* Ba4ZrV3O12 in P4mm: DFT-r2SCAN formation energy per atom -3.11 eV per atom
* Cu3Sn intermetallic in P63/mmc: MACE-MPA-0 (machine-learned potential) formation energy per atom 0.01 eV per atom [observed: Cu3Sn (ε): formation enthalpy -31 kJ/mol (298 K)]
* ZrNbN2 (zirconium niobium nitride) in P-6m2: DFT (LDA) formation energy per atom -1.84 eV per atom
* V3Ni4P4 (vanadium nickel phosphide) in Pm: DFT-r2SCAN formation energy per atom -0.77 eV per atom
* OsGa2Al in P42/mnm: DFT-PBE formation energy per atom -0.26 eV per atom
* LuAsO4 in I41/amd: DFT-r2SCAN (remark: doubtful: it includes the strain energy of another functional's geometry) formation energy per atom -2.61 eV per atom
* Sr2GaSbO6 in Fm-3m: DFT-r2SCAN formation energy per atom -2.46 eV per atom
* Mg2MnO3 in P2/c: DFT-HSE06 formation energy per atom -2.48 eV per atom